{"formula": "wurtzite AlN", "xc": "r²SCAN+SOC", "cell volume (Z = 2) [Å³]": 41.61, "volume per atom [Å³]": 10.40}
{"formula": "Ca2Pd2Bi intermetallic", "sg": "#15", "xc": "MACE-MPA-0 (machine-learned potential)", "cell volume (Z = 4) [Å³]": 479.4}
{"formula": "theta-Ni2Si", "sg": "P63/mmc", "xc": "DFT (PBEsol)", "cell volume (Z = 2) [Å³]": 64.06}
{"formula": "Cr3VP6O24", "sg": "#1", "xc": "r²SCAN+U", "cell volume [Å³]": 417.9, "number of atoms in the cell": 34, "volume per atom [Å³]": 12.29}
{"formula": "potassium lithium manganese hydride (K2LiMnH6)", "sg": "#225", "xc": "r2SCAN meta-GGA", "cell volume [Å³]": 470.0, "number of formula units Z": 4}
{"formula": "In4AsSb2P", "sg": "#6", "xc": "r2SCAN meta-GGA", "cell volume (8 atoms) [Å³]": 248.8, "volume per atom [Å³]": 31.10}
{"formula": "SrAl2 intermetallic", "sg": "#74", "xc": "r2SCAN meta-GGA", "cell volume [Å³]": 300.6, "number of atoms in the cell": 12, "volume per atom [Å³]": 25.05}
{"formula": "TeS3", "sg": "Im-3m", "xc": "DFT (PBE)", "cell volume (8 atoms) [Å³]": 168.4}
{"formula": "CdZnSeS", "sg": "R3m", "xc": "HSE06+D3", "cell volume (hexagonal axes) [Å³]": 278.8, "number of atoms in the cell": 12}
{"formula": "strontium tantalum germanide (SrTaGe3)", "sg": "#194", "xc": "r2SCAN meta-GGA", "cell volume (Z = 2) [Å³]": 210.7}
{"formula": "MgAu5Ga intermetallic", "sg": "#123", "xc": "r2SCAN meta-GGA", "cell volume (7 atoms) [Å³]": 125.4, "volume per atom [Å³]": 17.91}
{"formula": "gallium sulfide (GaS)", "sg": "#166", "xc": "HSEsol", "cell volume (hexagonal axes) [Å³]": 267.1, "number of atoms in the cell": 12}
{"formula": "titanium tantalum selenide (Ti2TaSe6)", "sg": "#162", "xc": "r²SCAN+rVV10", "cell volume (9 atoms) [Å³]": 199.2, "volume per atom [Å³]": 22.13}
{"formula": "Er2CuGa intermetallic", "sg": "#123", "xc": "r2SCAN meta-GGA", "cell volume (4 atoms) [Å³]": 83.44, "volume per atom [Å³]": 20.86}
{"formula": "ScAlNb2O8", "sg": "C222", "xc": "r2SCAN meta-GGA", "cell volume (24 atoms) [Å³]": 295.2}
{"formula": "1T-NbSe2", "sg": "#164", "xc": "BEEF-vdW", "cell volume (3 atoms) [Å³]": 69.56}
{"formula": "Mg2Rh5B4", "sg": "Fmmm", "xc": "r2SCAN meta-GGA", "cell volume (44 atoms) [Å³]": 564.1}
{"formula": "Y(TeO3)F", "sg": "P21/m", "xc": "r²SCAN+rVV10", "cell volume [Å³]": 208.7, "number of atoms in the cell": 12}
{"formula": "VIr2Zn intermetallic", "sg": "#123", "xc": "MACE-MPA-0 (machine-learned potential)", "cell volume (Z = 1) [Å³]": 56.17}
{"formula": "MoRb2H4Br2", "sg": "#139", "xc": "DFT-LDA", "cell volume [Å³]": 361.1, "number of atoms in the cell": 18, "volume per atom [Å³]": 20.06}
{"formula": "LiGe2As3", "sg": "#9", "xc": "r²SCAN+D4", "cell volume (24 atoms) [Å³]": 542.2, "volume per atom [Å³]": 22.59}
{"formula": "Nb2VRu intermetallic", "sg": "#123", "xc": "r2SCAN meta-GGA", "cell volume [Å³]": 62.48, "number of formula units Z": 1}
{"formula": "promethium thulium chloride (PmTmCl3)", "sg": "#12", "xc": "r²SCAN+rVV10", "cell volume (Z = 4) [Å³]": 518.6}
{"formula": "lithium yttrium bromide (LiYBr4)", "sg": "#10", "xc": "PET-OMAD-S+D3(BJ) (machine-learned potential)", "cell volume (Z = 1) [Å³]": 160.8}
{"formula": "Au2GeBi2", "sg": "#2", "xc": "r2SCAN meta-GGA", "cell volume [Å³]": 245.2, "number of formula units Z": 2}
{"formula": "CdPb4Te3Se2", "sg": "#12", "xc": "HSE06 hybrid DFT", "cell volume [Å³]": 628.2, "number of atoms in the cell": 20}
{"formula": "La2NdCuAl2O9", "sg": "P-3c1", "xc": "r2SCAN meta-GGA", "cell volume [Å³]": 332.1, "number of atoms in the cell": 30}
{"formula": "SrCu2Zn intermetallic", "sg": "#59", "xc": "r2SCAN meta-GGA", "cell volume (8 atoms) [Å³]": 164.6, "volume per atom [Å³]": 20.58}
{"formula": "SnGeTiSiO8", "sg": "Imm2", "xc": "SevenNet-l3i5 (machine-learned potential)", "cell volume (24 atoms) [Å³]": 245.0}
{"formula": "cesium erbium iodide (Cs3Er2I9)", "sg": "#194", "xc": "r²SCAN+rVV10", "cell volume (Z = 2) [Å³]": 1257, "volume per atom [Å³]": 44.88}
{"formula": "Sn2Te3S", "sg": "#166", "xc": "DFT-LDA", "cell volume (hexagonal axes) [Å³]": 1037, "number of formula units Z": 6}
{"formula": "La2Pt3Sn5 intermetallic", "sg": "#36", "xc": "r2SCAN meta-GGA", "cell volume (40 atoms) [Å³]": 922.0}